| compound | space group | system | method | result |
|---|---|---|---|---|
| PNO2Cl6 | C2/m, no. 12 | - | LDA | calculated band gap 0.52 eV |
| Na2ZnGe | Cmcm, no. 63 | holes | HSE06 with spin–orbit coupling | absolute Seebeck coefficient S(T = 300 K) at doping level N = 1e+18 cm⁻³ -22 uV/K; absolute Seebeck coefficient S(T = 300 K) at doping level N = 1e+19 cm⁻³ -6 uV/K; absolute Seebeck coefficient S(T = 300 K) at doping level N = 1e+20 cm⁻³ 51 uV/K; absolute Seebeck coefficient S(T = 300 K) at doping level N = 1e+21 cm⁻³ 23 uV/K |